Simulation summary

We ran r²SCAN on GaBaGeH (space group #156) (remark: doubtful) and found that its average nearest-neighbour interatomic distance is 2.144 Å.